First-principles data

FMnO4Sr3 (space group Cc)
functional: r2SCAN
remark: another spin order may be lower
net magnetic moment: 4.00 μB per formula unit